| Crystal | Symmetry | Method | Lowest optical phonon at the zone centre (negative if imaginary) [cm⁻¹] | Mean linear thermal expansion coefficient at 300 K [10⁻⁶/K] | Mean Grüneisen parameter at 300 K | Heat capacity at constant pressure at 300 K [J/(mol K)] | Entropy at 298.15 K [J/(mol K)] |
|---|---|---|---|---|---|---|---|
| MoPt2-type WPt2 | - | GGA-PBEsol | 111.7 | 6.741 | 2.439 | 74.22 | 110.70 |
| zirconium silicon selenide (ZrSiSe) | P4/nmm, tetragonal | GGA-PBEsol | 113.0 | 8.971 | 1.462 | 68.49 | 79.20 |